monoclinic ZrSnGe4Si2O16 in #8, uniaxial [001] strain of -0.8% by r2SCAN => effective mass of electrons 0.35 m0
cubic sodium antimony hexafluoride in #225, uniaxial [111] strain of -1.5% by LDA => effective mass of electrons 0.83 m0
Sn3Si5 in P-4m2 by LDA (remark: doubtful: the gap is so narrow that the bands may be inverted) => effective mass of electrons 0.27 m0
orthorhombic AlB3N3P in #25 by LDA (remark: doubtful) => effective mass of electrons 0.59 m0
B2NP in P-4m2, -1.5% biaxial strain in the (001) plane by LDA (remark: doubtful) => effective mass of electrons 0.32 m0
orthorhombic CsSnI2Cl in #62 by r2SCAN+rVV10 => effective mass of electrons 0.82 m0
cubic zinc monoxide in #216, +2.4% [110] uniaxial strain, lateral dimensions fixed by PBE+D3(BJ) => effective mass of electrons 0.12 m0 [measured: unstrained ZnO (hexagonal, P63mc): electron mass = 0.27 m_e (300 K)]
rock-salt caesium fluoride in #225, -3% (001) biaxial strain by PBEsol (remark: doubtful) => effective mass of electrons 0.39 m0
wurtzite zinc monoselenide, pressurized to 2 GPa by PBE => effective mass of electrons 0.10 m0 [measured: ZnSe (F-43m) at ambient pressure: electron mass = 0.16 m_e (zone-centre band edge, estimated for 0 K)]
rhombohedral ScInN2 in #166, under +5.4% shear between [0001] and [1-100] by PBEsol => effective mass of electrons 0.69 m0
cubic Cd3PbF8 in #221 by PBE => effective mass of electrons 1.80 m0
SiSbAsO7 in P63, at 5 GPa by rev-vdW-DF2 => effective mass of electrons 0.46 m0